Calculated properties

Formula  Space group  Case  Functional  b*  C*ab  Planar-surface αs [%]  Visible light transmittance of a film 10 nm thick [%]  Width of the photon-energy range with indefinite permittivity [eV]  Reflectance difference between polarizations at 633 nm [points]
In4NbS2  P-3m1, No. 164  wavelength: 633, thickness: 10  r2SCAN+rVV10  4  4  20  25  0.00  4